Calculated properties

Crystal  Symmetry  Case  Functional  Workfunction [eV]
ThPr  R-3m  (0001) facet  r2SCAN  3.4
Ga<sub>2</sub>CoHf<sub>6</sub>  P-62m  (10-10) facet, Hf-terminated, with Ga beneath  r2SCAN  4.1